First-principles data

compound; space group; functional; result
LaNbCoAu; Amm2; PW91; volume of the conventional unit cell (8 atoms) 169.8 Å³
FeCu4; R-3m; r2SCAN meta-GGA; "conventional cell volume (hexagonal axes, Z = 3) 173.8 Å³; volume per atom 11.59 Å³"
In4PbI6; Pbam; DFT (PBEsol); unit cell volume (Z = 2) 804.1 Å³
SrFe3(PO4)3; Imma; r2SCAN+U; cell volume V (76 atoms) 924.2 Å³
sarcopside-type Ni3(PO4)2; P21/c; r2SCAN+U; volume of the conventional unit cell (Z = 2) 277.7 Å³
Ga3AsSb2; I-4m2; revPBE; "cell volume 349.6 Å³; number of atoms in the cell 12; volume per atom 29.13 Å³"
Y2AsSb; P3m1; SOGGA; "unit cell volume 210.4 Å³; number of formula units Z 2; volume per atom 26.30 Å³"
Mg4Sn3GeP8; P1; r2SCAN meta-GGA; "volume of the unit cell 388.9 Å³; number of formula units Z 1"
VCrRu2; P4/mmm; BLYP; cell volume (Z = 1) 56.36 Å³
KAg2Sb; Fm-3m; r2SCAN meta-GGA; "cell volume 377.9 Å³; number of formula units Z 4; volume per atom 23.62 Å³"
Hf3S4Se2; P-3m1; SevenNet-0+D3(BJ) (machine-learned potential); "unit cell volume (9 atoms) 199.9 Å³; volume per atom 22.21 Å³"
Ti2NbIn; P4/mmm; r2SCAN meta-GGA; cell volume (Z = 1) 72.40 Å³
TiCo2NiSi5; P3m1; GFN1-xTB (tight binding); "volume of the unit cell 126.5 Å³; number of formula units Z 1"
CoPS4; C2/m; r2SCAN+rVV10; "unit cell volume 445.4 Å³; number of formula units Z 4; volume per atom 18.56 Å³"
GaAl3PAs3; Cm; HSE06 hybrid DFT; "unit cell volume 356.8 Å³; number of formula units Z 2"
InB7N8; Cm; PET-MAD-S 1.6+D3(BJ) (machine-learned potential); conventional cell volume (Z = 2) 370.8 Å³
CdAuSn; F-43m; DFT-LDA; "cell volume 266.5 Å³; number of formula units Z 4; volume per atom 22.20 Å³"
LiMg2OsH7; P6_3/mmc; r2SCAN meta-GGA; volume of the unit cell (Z = 2) 203.7 Å³
NbWMo3; I4mm; DFT (PBEsol); unit cell volume (Z = 2) 158.0 Å³
Ag2AuIn; P4/mmm; HISS; "volume of the conventional unit cell (Z = 1) 73.72 Å³; volume per atom 18.43 Å³"
ReO3-type CaHfF6; -; DFT (PBEsol); cell volume (Z = 4) 608.1 Å³
PtCu5; P4/mmm; r2SCAN+SOC; "cell volume V 72.96 Å³; number of atoms in the cell 6"
AsSe2; P-3m1; r2SCAN+rVV10; unit-cell volume (Z = 1) 69.63 Å³
Co(CN)3; Fm-3m; r2SCAN+rVV10; "unit-cell volume 931.8 Å³; number of formula units Z 8; volume per atom 16.64 Å³"
Zr4Fe4Si5P2; I4/mmm; DFT (PBE); unit-cell volume (Z = 4) 844.2 Å³
Y3Ru4Bi; C2/m; MS-B86bl; "cell volume 305.2 Å³; number of atoms in the cell 16"
LaPtAsO; P4/nmm; r2SCAN meta-GGA; "unit-cell volume 150.1 Å³; number of formula units Z 2"
Ti3AuO; Pm-3m; r2SCAN+rVV10; "conventional cell volume (Z = 1) 69.05 Å³; volume per atom 13.81 Å³"
TeO2; P2_1/c; r2SCAN+rVV10; "cell volume V (Z = 4) 195.6 Å³; volume per atom 16.30 Å³"
Ba2Cu2Cd2S5; C2/m; r2SCAN meta-GGA; "unit cell volume 512.6 Å³; number of formula units Z 2; volume per atom 23.30 Å³"
AlCu; R-3m; DFT (PBEsol); unit cell volume (hexagonal axes, Z = 3) 80.38 Å³
YRu3B2; P6/mmm; r2SCAN+rVV10; "volume of the conventional unit cell 77.88 Å³; number of atoms in the cell 6"